Q: What does r²SCAN give for Li$_5$Cu$_2$Fe$_5$O$_{12}$ in C2?
A: The formation energy from the elements is -1.7 eV atom⁻¹.

Task: estimate the HSE result for the (010) surface of AgMnBr3 in C2/m (12.2 Å film).
Answer: mean nearest-neighbour distance 2.582 angstrom, film thickness (nucleus to nucleus) 11.12 angstrom and shortest interatomic distance 2.477 angstrom

Q: What does r²SCAN give for Mg$_2$Rh$_2$P in P4/mbm?
A: The formation energy from the elements is -0.7 eV atom⁻¹.

Task: estimate the r²SCAN result for MnTiVSe$_4$ in Cm (at 600 K).
Answer: single-grain lattice thermal conductivity κ$_l$ (a axis, 100 nm grain) 0.95 W m-1 K-1, intragrain lattice thermal conductivity along b for a grain size of 100 nm 1.8 W m-1 K-1 and c-axis κ$_{ph}$ within one 100 nm crystallite 1.3 W m-1 K-1

Q: What does r²SCAN give for YHfPd$_4$Al$_2$ in P$\bar{6}$m2?
A: The volume is 18 Å³/atom.

Q: What does r2SCAN with spin–orbit coupling give for RbAg$_3$HfSe$_4$ in P$\bar{4}$3m?
A: The spin-orbit split-off energy is 0.053 eV, the valence-band spin splitting is 0.00 meV and the spin splitting Δ$_{CB}$ is 0.00 meV.

Task: estimate the r2SCAN with spin–orbit coupling result for beta-PbO2 in P42/mnm (remark: The undoped crystal's own electrons and holes change the coefficient by 10 μV/K or more up to 10²⁰ per cm³ at 300 K, up to 10²¹ at 600 K and up to 10²¹ at 900 K, and the second set's often at heavier doping and lower temperature too. Those values, of which some even have their sign reversed, hang on the overlap, and on giving electrons and holes the same relaxation time. r2SCAN can close a real gap).
Answer: Seebeck coefficient at zero doping and T = 300 K -25 uV/K, Seebeck coefficient at zero doping and T = 600 K -21 uV/K and Seebeck coefficient at zero doping and T = 900 K -19 uV/K

Task: estimate the r2SCAN+rVV10 with HSE06 band edges result for R3m BaTiO3(11-20) on I4/mmm Dy2O2Te(103) (remark: 4f levels left out).
Answer: valence band lineup (BaTiO$_3$ measured from Dy$_2$O$_2$Te) -2.85 eV and conduction band lineup (BaTiO$_3$ measured from Dy$_2$O$_2$Te) -0.85 eV

Q: What does r²SCAN give for the random-alloy phase of Mg$_x$Zn$_{1-x}$SiP$_2$ (x = 0.125) in I$\bar{4}$2d?
A: The E$_{mix}$ is 5.2 meV/atom, the regular-solution interaction parameter is 0.191 eV per shared site, the density is 3.26 g cm⁻³ and the departure of the cell volume from Vegard's law (positive if larger) is 0.0 %.

Task: estimate the r2SCAN+U result for Ba$_4$GdCo$_3$O$_{12}$ in Cm.
Answer: hole mass along the b-axis 1.6 m_0

Task: estimate the r²SCAN result for chalcopyrite copper indium sulfide in I$\bar{4}$2d.
Answer: electron-phonon contribution to the band gap temperature coefficient at 300 K (fixed lattice) -0.04 meV/K, electron-phonon zero-point renormalization of the band gap (fixed lattice) -35 meV and electron-phonon renormalization of the band gap at 300 K (fixed lattice) -36 meV

Task: estimate the r²SCAN result for ThTiPt$_4$Al$_2$ in R$\bar{3}$m.
Answer: density of electronic states at ε$_F$ 0.34 per eV per atom

Task: estimate the r2SCAN+D3(BJ)-ATM result for K$_2$Li$_2$TiTe$_4$ in C222.
Answer: frequency of the lowest Γ-point optical mode (negative values denote imaginary frequencies) 29.93 cm^-1

Q: What does r2SCAN+U give for LiCoGeO4 in Imma?
A: The formation energy from the elements is -1.8 eV atom⁻¹.

Task: estimate the r2SCAN+U+rVV10 result for K2TlCu2Cl6 in C2/m.
Answer: EFG V$_{zz}$ (K) -1.10 ×10²¹ V/m², K-site field-gradient asymmetry parameter 0.65, modulus of the potassium nuclear quadrupole coupling e²Qq/h 1.61 MHz, highest ν$_{NQR}$(K) 0.859 MHz, EFG V$_{zz}$ (Tl) -11.6 ×10²¹ V/m² and Tl-site field-gradient asymmetry parameter 0.30

Task: estimate the r2SCAN+rVV10 result for a film of I$\bar{4}$2d MgGeP$_2$(001) on P6$_3$/mmc CuScO$_2$(11$\bar{2}$0).
Answer: shortest film–substrate distance 1.97 angstrom